compound  space group  case  functional  remark  result
AlCr2VO6  R3  -  r²SCAN+U  -  electron mass (in the ab plane) 8.7 m_e
Ru2VGa  Fm-3m  -  r²SCAN+rVV10  -  density 10.14 g/cm³; energy above competing phases -146 meV/atom; cohesive energy 5.90 eV/atom; states at Fermi level 0.13 per eV per atom
hafnium dioxide (HfO2)  -  zirconium diffusing interstitially, polar orthorhombic, charge state +2, unpaired electrons: 2  r²SCAN  The search reached its limit of time before it had tried every likely hop, so a lower path is likelier than usual; r2SCAN's barrier changed by +0.51 eV from the smaller supercell to the larger, so it may not be converged in the cell's size; If the spin changes on the way, to 0 unpaired electrons, the barrier in r2SCAN could be as low as 2.00 eV; If the spin changes on the way, to 0 unpaired electrons, the barrier in HSE06 could be as low as 2.05 eV; this method missed its lab check  migration barrier (within the (0 1 0) plane) 2.70 eV
YIrSi3  I4mm  -  PBEsol + spin-orbit coupling  -  phonon energy below which half of the resistivity at 77 K lies 14 meV
L21 Ni2MnIn  -  -  r²SCAN  -  states at the Fermi level 0.83 per eV per atom
NiP  Pbca  -  r²SCAN  -  resistivity times mean free path along worst axis 29.2 ×10⁻¹⁶ Ω m²
Pt7In3  C2/m  -  mBEEF  -  density of states within about 0.2 eV of the Fermi level 0.557 states/eV per atom
ErAgSn  P63mc  -  r²SCAN  -  plasma frequency 2.02 eV; rms Fermi velocity 5.49 ×10⁵ m/s; resistivity times mean free path 71.9 ×10⁻¹⁶ Ω m²; lowest plasma frequency 1.39 eV; highest plasma frequency 2.27 eV; resistivity times mean free path along best axis 58.9 ×10⁻¹⁶ Ω m²